[SevenNet-0 (machine-learned potential)] Ag2ZnPbS4 [I-4, No. 82]: unit cell volume (16 atoms) = 390.2 Å³
[DFT (PBE)] SnPbSi3CGe4 [Cm]: unit cell volume = 445.2 Å³, number of atoms in the cell = 20